intermetallic BaCuIn4 (Cmcm, orthorhombic) | DFT (r2SCAN) | convex hull distance ΔE_hull: 79 meV per atom | cohesive energy of the solid: 2.94 eV/atom | DOS at the Fermi level: 0.33 per eV per atom | γ_bare: 4.62 mJ/(mol K²) | crystallographic density Dx: 7.11 g/cm3
platinum tin selenide (PtSnSe) (Pca21, orthorhombic) | DFT (r2SCAN) | constant-volume heat capacity at 50 K: 23.1 J/(mol K) | constant-volume heat capacity at 100 K: 51.0 J/(mol K) | constant-volume heat capacity at 200 K: 67.5 J/(mol K) | constant-volume heat capacity at 298 K: 71.4 J/(mol K) | constant-volume heat capacity at 600 K: 73.8 J/(mol K) | constant-volume heat capacity at 1000 K: 74.4 J/(mol K)
intermetallic Ir5Fe (Pm, monoclinic), at p = 4 GPa | PBEsol+DMFT | Sommerfeld coefficient: 31.140 mJ/(mol K²)
intermetallic La5MgAg4 (P4/mmm, tetragonal) | DFT (r2SCAN) | convex hull distance ΔE_hull: 15 meV per atom | cohesive energy of the solid: 3.51 eV/atom | DOS at the Fermi level: 0.83 per eV per atom | γ_bare: 19.6 mJ/(mol K²) | crystallographic density Dx: 6.71 g/cm3
potassium lithium selenide (KLiSe) (P4/nmm, tetragonal) | DFT (r2SCAN) | 50 K vibrational entropy: 11.7 J/(mol K) | 100 K vibrational entropy: 36.3 J/(mol K) | 200 K vibrational entropy: 75.0 J/(mol K) | 298 K vibrational entropy: 101.7 J/(mol K) | 600 K vibrational entropy: 152.1 J/(mol K) | 1000 K vibrational entropy: 189.9 J/(mol K)
LaRhPdGe2 (P4/nmm) | DFT (r2SCAN) | convex hull distance ΔE_hull: 2 meV per atom | cohesive energy of the solid: 5.17 eV/atom | DOS at the Fermi level: 0.40 per eV per atom | γ_bare: 4.75 mJ/(mol K²) | crystallographic density Dx: 8.63 g/cm3
ScMnFeSi2 (I-4m2) | DFT (r2SCAN) | convex hull distance ΔE_hull: 3 meV per atom | cohesive energy of the solid: 4.82 eV/atom | DOS at the Fermi level: 0.41 per eV per atom | γ_bare: 4.80 mJ/(mol K²) | crystallographic density Dx: 4.91 g/cm3
intermetallic NbAu2 (P6/mmm, hexagonal), (0001) biaxial strain, ε = +2% | PBEsol+DMFT | Sommerfeld coefficient: 2.328 mJ/(mol K²)